Computed values

Q: What does PET-OMAD-S (machine-learned potential) give for monoclinic Ge1 Ni2 Si1 (P2_1/m)?
A: The cell volume (8 atoms) is 99.78 Å³.

Q: What does HSE06 give for monoclinic Be1 Se1 Te2 Zn2 (Cm)?
A: The unit cell volume (24 atoms) is 596.1 Å³.

Task: estimate the r²SCAN result for HoPd2Ge2 (P4/nmm).
Answer: unit cell volume 181.3 Å³ and number of atoms in the cell 10

Task: estimate the PBEsol result for tetragonal As1 F1 Sr1 Zn1 (P4/nmm).
Answer: volume of the unit cell 149.8 Å³ and number of atoms in the cell 8

Task: estimate the r²SCAN+U result for orthorhombic Cd1 Fe1 O4 Sn1 (Imma).
Answer: unit cell volume 365.1 Å³, number of formula units Z 4 and volume per atom 13.04 Å³

Task: estimate the MACE-MPA-0 (machine-learned potential) result for Mg2TiSiO6 (Cm).
Answer: conventional cell volume 202.9 Å³, number of atoms in the cell 20 and volume per atom 10.14 Å³

Task: estimate the r²SCAN+rVV10 result for monoclinic Al1 Co1 Li2 O4 (C2/m).
Answer: unit cell volume (Z = 2) 126.4 Å³

Task: estimate the r²SCAN+SOC result for tetragonal Rh1 Ru1 Ti6 (I4/mmm).
Answer: unit cell volume (Z = 2) 252.1 Å³

Q: What does r²SCAN give for orthorhombic Be1 N2 Zr1 (Pnma)?
A: The unit cell volume (Z = 4) is 167.7 Å³ and the volume per atom is 10.48 Å³.

Task: estimate the PBEsol+U result for LuYAl2O6 (P4/mmm).
Answer: unit cell volume 97.85 Å³ and number of formula units Z 1

Task: estimate the PBE result for La2CoFeO6 (P4/mmm).
Answer: volume of the conventional unit cell (Z = 1) 114.3 Å³ and volume per atom 11.43 Å³

Task: estimate the MACE-MPA-0+D3(BJ) (machine-learned potential) result for In3GaTe2S2 (P3m1).
Answer: volume of the unit cell 236.9 Å³ and number of formula units Z 1

Task: estimate the r²SCAN result for orthorhombic B3 Na1 Si1 (Pnma).
Answer: volume of the conventional unit cell 237.6 Å³ and number of formula units Z 4

Q: What does rev-vdW-DF2 give for trigonal Pt1 Se10 Ti4 (P-3m1)?
A: The unit cell volume is 324.4 Å³ and the number of atoms in the cell is 15.

Task: estimate the PET-OMat-S (machine-learned potential) result for Mn2OsSi (Pmmm).
Answer: cell volume V 49.38 Å³ and number of atoms in the cell 4

Task: estimate the r²SCAN result for delta-Ta2O5 (P6/mmm).
Answer: volume of the conventional unit cell (14 atoms) 176.5 Å³ and volume per atom 12.61 Å³

Q: What does r²SCAN+rVV10 give for Ba3Pt2Bi2I (P63/mmc)?
A: The cell volume V (16 atoms) is 548.3 Å³.

Task: estimate the PBE result for monoclinic Ge2 S3 Sn1 (Cm).
Answer: unit cell volume (Z = 2) 290.3 Å³ and volume per atom 24.19 Å³

Q: What does PBE give for orthorhombic Ag1 Pb1 Pt1 (Imma)?
A: The unit-cell volume is 252.0 Å³ and the number of atoms in the cell is 12.

Q: What does PET-OMAD-S (machine-learned potential) give for rhombohedral As2 In5 N2 P1 (R3m)?
A: The volume of the conventional unit cell (hexagonal axes, 30 atoms) is 663.8 Å³.

Task: estimate the AM05 result for tetragonal As1 La2 O2 Sb1 Zn2 (P4mm).
Answer: unit cell volume 156.6 Å³ and number of atoms in the cell 8

Q: What does r²SCAN+U give for InCrO3 (Pnma)?
A: The unit-cell volume (20 atoms) is 210.2 Å³.

Q: What does r²SCAN+U give for rhombohedral Ca1 Mn1 O6 Ti2 (R3)?
A: The unit cell volume (hexagonal axes) is 344.7 Å³ and the number of atoms in the cell is 30.

Q: What does PBE+U give for triclinic Ba4 O15 Sr1 V5 (P1)?
A: The cell volume V is 334.5 Å³ and the number of formula units Z is 1.

Task: estimate the r²SCAN result for tetragonal Ti1 V1 W1 (P4/nmm).
Answer: cell volume (Z = 2) 91.97 Å³

Q: What does r²SCAN give for CsNaV2O6 (C2/c)?
A: The cell volume V is 745.6 Å³ and the number of formula units Z is 4.

Task: estimate the r²SCAN+rVV10 result for monoclinic H2 Nb1 O6 U1 (P2_1).
Answer: cell volume V (20 atoms) 240.6 Å³

Q: What does r²SCAN give for triclinic Cu2 H1 P1 S4 (P1)?
A: The unit-cell volume is 135.4 Å³ and the number of atoms in the cell is 8.

Q: What does r²SCAN give for orthorhombic Ag2 As1 P1 Rb4 (Amm2)?
A: The unit cell volume is 515.4 Å³, the number of formula units Z is 2 and the volume per atom is 32.21 Å³.

Task: estimate the PBE result for hexagonal Ar1 Cr1 I3 (P6_3/mmc).
Answer: unit cell volume (10 atoms) 494.1 Å³ and volume per atom 49.41 Å³

Task: estimate the r²SCAN result for orthorhombic Rh3 Y1 Zn2 (Cmmm).
Answer: unit cell volume (Z = 2) 197.0 Å³

Task: estimate the PBEsol result for monoclinic As1 Sc4 Sn1 Te2 (P2/m).
Answer: unit cell volume 186.9 Å³ and number of formula units Z 1